BaK4F6 (R-3c); r2SCAN; closest Ba–F contact distance: 2.52 Å; closest K–F contact distance: 2.58 Å
Al7Cu (Fm-3m); r2SCAN; formation energy from the elements: -0.01 eV per atom
AlSc6As2 (P-62m); r2SCAN; volume-specific absorption cross-section σ_abs/V of a small sphere in H₂O (400–700 nm): 18 μm²/μm³; volume-specific absorption cross-section σ_abs/V of a small sphere in H₂O (700–1350 nm): 4.9 μm²/μm³
AgPt3 (P4/mmm); r2SCAN; average Pt Bader charge: -0.08 e; average Ag Bader charge: 0.24 e